First-principles data

1. HgMg3O4 (#65), Mg(i): DD-RSH-CAM (remark: further charges may be stable) E(2+/0) - E_VBM 2.74 eV, E_CBM - E(2+/0) 0.57 eV
2. CaAgBi (P63mc): HSE06 + SOC ratio of a-axis electrical conductivity to relaxation time at 300 K without doping 13 ×10¹⁸ per Ω m s, ratio of a-axis electrical conductivity to relaxation time at 600 K without doping 16 ×10¹⁸ per Ω m s, ratio of a-axis electrical conductivity to relaxation time at 900 K without doping 19 ×10¹⁸ per Ω m s, c-axis electrical conductivity per relaxation time σ/τ of the undoped material at 300 K 7.7 ×10¹⁸ per Ω m s, c-axis electrical conductivity per relaxation time σ/τ of the undoped material at 600 K 9.1 ×10¹⁸ per Ω m s, c-axis electrical conductivity per relaxation time σ/τ of the undoped material at 900 K 11 ×10¹⁸ per Ω m s
3. Fe2KRbBr8 (#2): r2SCAN+U+rVV10 shifted to the HSE06 gap direct-transition absorption onset at α = 1 × 10⁴ cm⁻¹ 3.09 eV, computed E_onset − Eg 0.05 eV, direct-transition absorption onset at α = 10 × 10⁴ cm⁻¹ 3.17 eV, absorption coefficient at 589 nm from direct transitions 0.00 per μm, ideal solar conversion efficiency of a 0.5 micron thick PV cell without phonon-assisted absorption 3.6 %
4. Mn2CoSn (Imm2): r2SCAN shear modulus 42.3 GPa, Young's modulus 111 GPa, Poisson's coefficient ν 0.32, mass per unit volume 7.91 g cm⁻³, bulk modulus 101 GPa, Ranganathan–Ostoja-Starzewski anisotropy index 5.3